Calculated properties

With DFT-r2SCAN, we obtain for tetragonal Be2Os2Y (space group I4/mmm) (NM calculation) a ΔHf of -0.1 eV/atom.

Calculations on AlNbC2 (space group P3m1) with DFT-r2SCAN yield a V/N of 12 Å³ per atom.

With vdW-DF-cx, we obtain for NiAs-type SnCu (space group P63/mmc) (at 6 GPa) a lowest Γ-point phonon frequency excluding acoustic modes (imaginary reported as negative) of 129.8 cm-1.

With DFT-PBEsol, we obtain for β-cristobalite SiO2 (space group I-42d) ([001] axis strained uniaxially by -2%) a hole effective mass mh* harmonically averaged over directions of 3.116 m₀, an E_strain of 1.515 meV/atom and a tension-positive uniaxial stress of -1.401 GPa.

Calculations on monoclinic LiB4AsS3 (space group Pm) (NM calculation) with DFT-r2SCAN yield a crystallographic density Dx of 2.71 g/cm^3 and an E_coh per atom of 4.59 eV/atom.

Calculations on tetragonal In2Te (space group I4/mmm) with r²SCAN+rVV10 yield a magnetization M of 0.0 Bohr magnetons per atom.

With DFT-PBE, we obtain for antifluorite Rb2Te (space group Fm-3m) a magnetization M of 0.0 Bohr magnetons per atom.

Calculations on rhombohedral MnNiCuTmO6 (space group R3) with DFT-r2SCAN (remark: 4f levels left out) yield a computed VBM–CBM gap of 0.1 eV.

With RPBE, we obtain for δ-AuSn (space group P63/mmc) a lowest Γ-point phonon frequency excluding acoustic modes (imaginary reported as negative) of 51.07 cm-1.

Calculations on tetragonal ordered Mg0.5Cd0.5Se (space group P-4m2) with DFT-PBEsol yield a lowest Γ-point phonon frequency excluding acoustic modes (imaginary reported as negative) of 55.64 cm-1, an isotropic average of the lattice thermal conductivity tensor at 300 K of 6.641 W/m-K, a κL perpendicular to c at 300 K of 6.978 W/m-K, a c-axis lattice thermal conductivity at 300 K of 5.969 W/m-K and a direction-averaged lattice contribution to the thermal conductivity at 300 K with every element isotopically pure of 6.829 W/m-K.

With DFT-r2SCAN, we obtain for tetragonal Ir4BaB4 (space group I4/m) (NM calculation) a crystallographic density Dx of 12.95 g/cm^3, an E_coh per atom of 6.55 eV/atom and a DOS at the Fermi level of 0.389 per eV per atom.

Calculations on monoclinic BiBr3 (space group C2/m) with the Wannier-Mott model (on r²SCAN's masses and permittivity) yield an exciton Bohr radius (Wannier-Mott model) of 4.7 Å and an exciton binding energy in the hydrogenic Wannier model of 0.329 eV.

Calculations on trigonal ordered Mg0.5Hg0.5Se (space group P3m1) ([1-100] axis strained uniaxially by -1.5%) with PW91 yield an E_strain of 0.829 meV/atom and a tension-positive uniaxial stress of -0.590 GPa.

With DFT-r2SCAN, we obtain for hexagonal Au2YSrSi2 (space group P-6m2) a bulk modulus B of 81 GPa.

With DFT-r2SCAN, we obtain for trigonal MoW2 (space group P-3m1) a phonon-limited in-plane resistivity ρab at 300 K of 5.247 μΩ-cm, a phonon-induced electrical resistivity in the c direction at 300 K of 5.177 μΩ-cm, an electron-phonon coupling strength λ of 0.303 and a mean free path of electrons at 300 K of 16.48 nm.

Calculations on anti-NiAs-type NbN with SevenNet-l3i5 (machine-learned potential) yield a ΔHf of -1.1 eV/atom. Experiment gives NbN (phase not stated) a formation enthalpy of -237.7 kJ/mol, or -1.232 eV/atom (298 K).